Computed values

We ran r²SCAN+rVV10 on the gold(001)–platinum silicide (210) (MnP structure) interface and found that its interfacial work of separation is 2.34 J m⁻², its effective work of adhesion min(W_sep, 2γ_metal) is 2.34 J m⁻², its Young's contact angle is 47 degrees and its interfacial separation is 1.59 Å. When AgFeBrCl3 [P1] is calculated with r²SCAN+U+rVV10, the energy above the convex hull is 59 meV atom⁻¹ and the density is 3.52 g/cm³. We ran r²SCAN+rVV10 on a-Ge₁₉Sb₄₉Te₃₂ (remark: a learned potential made the glass) and found that its specific heat capacity in the harmonic approximation at 100 K is 0.176 J/(g K), its specific heat capacity in the harmonic approximation at 150 K is 0.197 J/(g K), its specific heat capacity in the harmonic approximation at 200 K is 0.206 J/(g K), its specific heat capacity in the harmonic approximation at 250 K is 0.210 J/(g K), its specific heat capacity in the harmonic approximation at 300 K is 0.212 J/(g K) and its specific heat capacity in the harmonic approximation at 400 K is 0.215 J/(g K). When InGaSbAs [P3m1, No. 156] (start: HSE06) is calculated with G0W0 from HSE06 with spin-orbit coupling, the G0W0 class margin is 0.08 eV. We ran r2SCAN on Sr2Ag2ZrS5 [C2/m] and found that its compression modulus is 67 GPa. When Cu₃AlS₄ [I4̄2m, No. 121] is calculated with PET-MAD-S 1.6 (machine-learned potential), the compression modulus is 86 GPa. We ran r²SCAN+U on FeScO₃ [P6₃/mmc, No. 194] and found that its me* is 2.90 mₑ. We ran LAK on LaY3Hf3ZrO14 [R-3m] (remark: doubtful: it includes the strain energy of another functional's geometry) and found that its formation enthalpy is -3.95 eV/atom. When Ag4ZnAl3 [I4/mmm] is calculated with r2SCAN (remark: metallic, and in good metals electrons carry most of the heat), the Pugh's ductility index (B/G) is 3.93, the longitudinal sound velocity is 4.27 km/s, the transverse speed of sound is 1.86 km/s, the mean sound speed is 2.10 km/s, the Debye characteristic temperature is 247 K and the minimum lattice thermal conductivity is 0.70 W/m-K. We ran r2SCAN on Cu2Sc2O2SeS [P4mm] and found that its density is 5.29 g/cm³, its ΔE vs. competing phases is 92 meV atom⁻¹ and its energy of cohesion is 5.42 eV/atom. When BaPu₂F₈ [P1̄, No. 2] is calculated with r²SCAN+U, the energy above the convex hull is 26 meV atom⁻¹ and the density is 7.97 g/cm³. We ran r2SCAN on BaLa₂TiN₄ [Cmcm, No. 63] and found that its shear modulus is 44.3 GPa, its elastic modulus is 117 GPa, its Poisson's ratio ν is 0.32, its density is 5.89 g/cm³, its modulus of hydrostatic compression is 105 GPa and its universal anisotropy factor AU is 0.70. When MnAs₂Te₄ [C2/m, No. 12] is calculated with r²SCAN+rVV10, the E(VB) − E(VB−1) in the spin channel of the valence-band maximum is 0.05 eV. When CoSnSb [F4̄3m, No. 216] is calculated with WC, the calculated bandgap energy is 0.00 eV. When VP₂O₇ [Fdd2, No. 43] is calculated with r²SCAN+U and HSE06, the elastic modulus c11 is 144 GPa, the elastic modulus c12 is 42.3 GPa, the elastic modulus c13 is 7.9 GPa, the elastic modulus c22 is 159 GPa, the elastic modulus c23 is 21.6 GPa and the elastic modulus c33 is 59.3 GPa. When C₈H₇N₃S₂ [P2₁2₁2₁, No. 19] is calculated with r²SCAN+rVV10, the energy above the convex hull is 125 meV atom⁻¹, the energy of cohesion is 5.00 eV/atom and the density is 1.66 g/cm³.